Computed values

K2AuAl3Te6 (C2/c); r²SCANh; volume of the conventional unit cell (Z = 8): 3251 Å³; volume per atom: 33.86 Å³